DFT results

## alpha-quartz SiO2
DFT (PBE) results
conventional cell volume (9 atoms): 120.7 Å³

## hexagonal Zr3Si3N8 [No. 174]
DFT (PBE) results
unit cell volume (Z = 1): 193.8 Å³

## rhombohedral Pb2SSe [No. 166]
rSCAN results
conventional cell volume (hexagonal axes, 12 atoms): 333.3 Å³

## cubic TlSc3O [No. 221]
DFT (PBEsol) results
cell volume V (5 atoms): 85.22 Å³

## tetragonal Zn2Sc2AsSbO2 [No. 99]
PET-MAD-S 1.6 (machine-learned potential) results
unit cell volume: 132.8 Å³
number of formula units Z: 1

## tetragonal ZnBaAsF [No. 129]
DFT (r2SCAN) results
unit cell volume (8 atoms): 171.4 Å³
volume per atom: 21.43 Å³

## tetragonal Ru2EuSi2 [No. 139]
hybrid DFT (HSE06) results
volume of the conventional unit cell: 176.7 Å³
number of atoms in the cell: 10

## rhombohedral Be5CN2 [No. 166]
DFT (r2SCAN) results
cell volume (hexagonal axes, 24 atoms): 156.0 Å³

## tetragonal AlGaTeO6 [No. 113]
DFT (PBE) results
cell volume V (18 atoms): 187.2 Å³

## monoclinic Hf3Si4Ge7 [No. 8]
DFT (PBE) results
cell volume V: 547.0 Å³
number of formula units Z: 2

## hexagonal SnAu4Sc [No. 191]
PET-OMat-S (machine-learned potential) results
volume of the unit cell (Z = 1): 119.9 Å³

## monoclinic ZnCd2MgS4 [No. 6]
SevenNet-0 (machine-learned potential) results
cell volume: 191.2 Å³
number of formula units Z: 1
volume per atom: 23.90 Å³

## rhombohedral Al2AsSb [No. 160]
DFT (LDA) results
unit cell volume (hexagonal axes): 303.5 Å³
number of atoms in the cell: 12

## tetragonal Co2ScSi2 [No. 139]
DFT (LDA) results
unit-cell volume (Z = 2): 129.7 Å³

## orthorhombic CoMn2 [No. 74]
DFT (r2SCAN) results
conventional cell volume (Z = 8): 301.7 Å³
volume per atom: 12.57 Å³

## orthorhombic GaPd2La [No. 33]
DFT (r2SCAN) results
volume of the unit cell (Z = 4): 317.9 Å³
volume per atom: 19.87 Å³

## rhombohedral Zn3HgCd3S7 [No. 160]
DFT (LDA) results
conventional cell volume (hexagonal axes, Z = 3): 925.7 Å³

## orthorhombic SnSiO4 [No. 65]
SevenNet-l3i5 (machine-learned potential) results
unit cell volume: 121.8 Å³
number of formula units Z: 2

## PtCoO2 [R-3m]
DFT (r2SCAN) results
unit-cell volume (hexagonal axes, 12 atoms): 122.7 Å³
volume per atom: 10.23 Å³

## Cs2AuRhF6 [Fm-3m]
LDA+U results
volume of the unit cell: 645.9 Å³
number of atoms in the cell: 40

## monoclinic MgLiBO3 [No. 15]
DFT (PBEsol) results
unit cell volume (Z = 4): 216.0 Å³
volume per atom: 8.998 Å³

## tetragonal Bi3InTl2 [No. 123]
r2SCAN+D4 results
unit cell volume (Z = 1): 184.9 Å³

## orthorhombic ScYS3 [No. 62]
DFT (r2SCAN) results
unit cell volume: 426.0 Å³
number of formula units Z: 4

## orthorhombic In3PAsSb [No. 44]
r2SCAN+rVV10 results
volume of the unit cell: 351.0 Å³
number of atoms in the cell: 12
volume per atom: 29.25 Å³

## tetragonal AgNiCo2 [No. 139]
EAM (force field) results
volume of the conventional unit cell (8 atoms): 103.0 Å³

## Si5GeP8 [Cc]
PET-MAD-S 1.6 (machine-learned potential) results
conventional cell volume (56 atoms): 1171 Å³

## Ti15OsS32 [Cm]
DFT (r2SCAN) results
cell volume (Z = 2): 1882 Å³

## monoclinic Y2Si2S7 [No. 12]
BEEF-vdW results
volume of the unit cell: 546.3 Å³
number of atoms in the cell: 22

## cubic Mn2O3 [No. 206]
DFT (r2SCAN) results
unit cell volume: 835.6 Å³
number of formula units Z: 16

## alpha-Si3N4
PET-OMat-S (machine-learned potential) results
cell volume V: 298.7 Å³
number of atoms in the cell: 28

## Mg2Ir5BeB2 [P4/mbm]
DFT (r2SCAN) results
cell volume V (20 atoms): 244.2 Å³

## orthorhombic InBr [No. 63]
DFT (r2SCAN) results
unit cell volume: 260.3 Å³
number of atoms in the cell: 8
volume per atom: 32.54 Å³